Q: What does r2SCAN give for C6Ta5Ti in C2/m, No. 12?
A: The density of states at the Fermi level with spin-orbit coupling is 0.31 per eV per atom and the E_coh with spin-orbit coupling is 8.09 eV atom⁻¹.

Q: What does r2SCAN give for Au4Sn7Sr3 in C2/m, No. 12?
A: The density of states at the Fermi level with spin-orbit coupling is 0.36 per eV per atom.

Q: What does r2SCAN+rVV10 give for Ba3Pd2Sb4 in C2/m, No. 12?
A: The density of states at the Fermi level with spin-orbit coupling is 0.40 per eV per atom.

Q: What does r2SCAN give for C4Sc2Ta3 in C2/m, No. 12?
A: The density of states at the Fermi level with spin-orbit coupling is 0.31 per eV per atom and the E_coh with spin-orbit coupling is 7.57 eV atom⁻¹.

Task: estimate the r2SCAN result for MnMoPt14 in P4/mmm, No. 123.
Answer: density of states at the Fermi level with spin-orbit coupling 1.05 per eV per atom

Q: What does r2SCAN give for ScMn6Sn4Ge2 in Amm2?
A: The density of states at the Fermi level with spin-orbit coupling is 0.42 per eV per atom.

Q: What does r2SCAN give for GeSbSc2 in Cmcm, No. 63?
A: The density of states at the Fermi level with spin-orbit coupling is 0.33 per eV per atom.

Q: What does r2SCAN give for HfMgNY2 in P4/mmm, No. 123?
A: The density of states at the Fermi level with spin-orbit coupling is 0.79 per eV per atom and the E_coh with spin-orbit coupling is 4.88 eV atom⁻¹.

Task: estimate the r2SCAN result for TaV5W6 in Immm, No. 71.
Answer: density of states at the Fermi level with spin-orbit coupling 0.83 per eV per atom and E_coh with spin-orbit coupling 6.40 eV atom⁻¹

Q: What does r2SCAN+rVV10 give for CuKPuSSe2 in P2_1/m, No. 11?
A: The density of states at the Fermi level with spin-orbit coupling is 0.41 per eV per atom.

Task: estimate the r2SCAN result for Au2Mg4Pt in R-3m, No. 166.
Answer: density of states at the Fermi level with spin-orbit coupling 0.29 per eV per atom

Q: What does r2SCAN give for Hf4N3 in C2/m, No. 12?
A: The density of states at the Fermi level with spin-orbit coupling is 0.38 per eV per atom and the E_coh with spin-orbit coupling is 7.13 eV atom⁻¹.

Task: estimate the r2SCAN result for BFeTa4 in P4/mcc, No. 124.
Answer: density of states at the Fermi level with spin-orbit coupling 0.54 per eV per atom and E_coh with spin-orbit coupling 7.07 eV atom⁻¹

Task: estimate the r2SCAN+rVV10 result for Rb3PaU2S6 in C2/m.
Answer: density of states at the Fermi level with spin-orbit coupling 0.29 per eV per atom

Task: estimate the r2SCAN result for GaNiPtSc in P-6m2, No. 187.
Answer: density of states at the Fermi level with spin-orbit coupling 0.64 per eV per atom

Task: estimate the r2SCAN result for Pa5Zr in C2/m, No. 12.
Answer: density of states at the Fermi level with spin-orbit coupling 1.71 per eV per atom

Task: estimate the r2SCAN result for Au3Hf4Mo in P4/mmm, No. 123.
Answer: density of states at the Fermi level with spin-orbit coupling 0.81 per eV per atom

Task: estimate the r2SCAN result for Au7La2Zn12 in P-3, No. 147.
Answer: density of states at the Fermi level with spin-orbit coupling 0.40 per eV per atom

Q: What does r2SCAN+rVV10 give for K2RbTe3 in Cmcm, No. 63?
A: The density of states at the Fermi level with spin-orbit coupling is 0.28 per eV per atom.

Task: estimate the r2SCAN result for AuBi2Pd4 in C2/m, No. 12.
Answer: density of states at the Fermi level with spin-orbit coupling 0.48 per eV per atom

Q: What does r2SCAN+U give for CuO6Pd2Pt in Cmmm, No. 65?
A: The density of states at the Fermi level with spin-orbit coupling is 0.15 per eV per atom.

Q: What does r2SCAN give for AuCaSb in P6_3mc, No. 186?
A: The density of states at the Fermi level with spin-orbit coupling is 0.02 per eV per atom.

Task: estimate the r2SCAN result for Ge3Sc8SeTe4 in R-3m, No. 166.
Answer: density of states at the Fermi level with spin-orbit coupling 0.32 per eV per atom

Q: What does r2SCAN give for Al2AuLaPd in P4/nmm, No. 129?
A: The density of states at the Fermi level with spin-orbit coupling is 0.55 per eV per atom.